r²SCAN+SOC run on PdGa2 (I4/mcm) finished: cell volume (Z = 4) = 196.2 Å³
LDA run on SiSn (Pm) finished: volume of the conventional unit cell = 205.9 Å³, number of formula units Z = 4
BEEF-vdW run on Mg2PbSnTe4 (P2/m) finished: unit cell volume (Z = 1) = 250.3 Å³
GGA-PBEsol run on MnCu5 (Cmmm) finished: cell volume (12 atoms) = 140.7 Å³
HSE run on Fe3Co4Sn2 (P-3m1) finished: unit cell volume = 122.7 Å³, number of atoms in the cell = 9
GGA-PBE run on NbVCN (Pmm2) finished: cell volume V (4 atoms) = 40.51 Å³
MACE-MPA-0 (machine-learned potential) run on Hf2Ti3O10 (C2/m) finished: cell volume V = 300.6 Å³, number of formula units Z = 2
HSE run on SiC53 (F-43m) finished: unit cell volume = 1240 Å³, number of formula units Z = 4, volume per atom = 5.740 Å³
r²SCAN run on LiMg2Ga (Fm-3m) finished: cell volume = 289.6 Å³, number of formula units Z = 4
PET-OMAD-S (machine-learned potential) run on Ta2WSi3C6 (P3m1) finished: volume of the conventional unit cell = 143.9 Å³, number of formula units Z = 1
r²SCAN run on CaPbSiO5 (C2/c) finished: cell volume (32 atoms) = 416.3 Å³
r²SCAN+rVV10 run on La2Cu2Sb3As (P4mm) finished: volume of the conventional unit cell = 189.6 Å³, number of atoms in the cell = 8